Simulation summary

tin sesquioxide in R-3, C_O
functional: DD-RSH-CAM
transition level above valence band (-1/-2): 1.96 eV
transition level below conduction band (-1/-2): 1.93 eV

nitratine (NaNO3) in R-3c, (10-11) surface, ending in half a plane of NaO2 over NO, from the bulk band edges
functional: r²SCAN
surface ionization energy: 6.63 eV

ε-GaSe(0001) with a SnSb2Te4(0001) overlayer
functional: r2SCAN+rVV10
work of separation: 0.217 J/m²
shortest distance across: 3.71 Å
interface dipole: 0.0205 eV

vanadium monoxide(11-20) in R-3m, film thickness 6.6 Å
functional: r²SCAN
work function: 4.15 eV